First-principles data

compound; symmetry; functional; unit cell volume [Å³]; number of formula units Z
CuAlSnSe4; Imma, No. 74; DFT-PBEsol; 615.4; 4